First-principles data

compound; space group; theory; remark; bulk modulus divided by modulus of rigidity; longitudinal wave velocity [km s⁻¹]; vt [km s⁻¹]; average sound velocity [km s⁻¹]; Debye characteristic temperature [K]; minimum phonon thermal conductivity [W/m·K]
AgS₃ScSr; P2₁/m; r²SCAN; -; 2.00; 4.77; 2.61; 2.91; 310; 0.71
ZnGeAsP; I212121; r²SCAN; -; 1.56; 5.46; 3.21; 3.56; 383; 0.86
CaLaPt₁₀; Pmmm; r²SCAN; metallic, and in good metals electrons carry most of the heat; 2.46; 4.28; 2.20; 2.46; 277; 0.69
Sr2NiAu; Amm2; r²SCAN; metallic, and in good metals electrons carry most of the heat; 1.88; 3.18; 1.78; 1.98; 195; 0.41
IrO₄Ti; Cmmm; r²SCAN; metallic, and in good metals electrons carry most of the heat; 2.50; 7.13; 3.64; 4.08; 553; 1.7
Nb₂₁S₈; I4/m; r²SCAN; metallic, and in good metals electrons carry most of the heat; 2.33; 6.28; 3.28; 3.67; 429; 1.1
CaGe₂NiRh; I4̄m2; r²SCAN; metallic, and in good metals electrons carry most of the heat; 2.17; 4.96; 2.65; 2.96; 342; 0.86
Pt5Ge; C2/m; r²SCAN; metallic, and in good metals electrons carry most of the heat; 8.39; 3.73; 1.20; 1.36; 163; 0.55
CuDy₃Se₇Sn; P6₃; r²SCAN; -; 2.21; 3.58; 1.90; 2.12; 218; 0.49
Ca2Nb2O7; Cmc21; r²SCAN; -; 2.15; 6.53; 3.50; 3.91; 495; 1.4
CaIrLa₃; P1̄; r²SCAN; metallic, and in good metals electrons carry most of the heat; 1.69; 2.50; 1.43; 1.59; 143; 0.27
AgCu₄Pd₅; P4/mmm; r²SCAN; metallic, and in good metals electrons carry most of the heat; 3.49; 4.58; 2.08; 2.35; 292; 0.85
GaNbRh₂; I4/mmm; r²SCAN; metallic, and in good metals electrons carry most of the heat; 3.00; 5.66; 2.72; 3.06; 372; 1.0
CaIn₂Ni₃; P6/mmm; r²SCAN; metallic, and in good metals electrons carry most of the heat; 1.81; 4.93; 2.78; 3.09; 354; 0.86
Pd₇Pt₂; P3̄1m; r²SCAN; metallic, and in good metals electrons carry most of the heat; 3.33; 4.49; 2.08; 2.35; 283; 0.79
ordered Na₁.₅Li₁.₅AlF₆; Ia3̄d; r²SCAN; -; 1.74; 5.75; 3.28; 3.64; 489; 1.4